Simulation summary

* Yb6LuScO2 in Fm-3m: HSEsol DOS within ~0.2 eV of EF 0.728 states/eV per atom
* Pd2CdAuZn in Cmcm: DFT-HSE06 DOS within ~0.2 eV of EF 0.235 states/eV per atom
* AgAuSn2 in P4/mmm, on the lattice of AgInSn2: HSEsol DOS within ~0.2 eV of EF 0.364 states/eV per atom
* ScV2B6 in P6/mmm: HSEsol DOS within ~0.2 eV of EF 0.249 states/eV per atom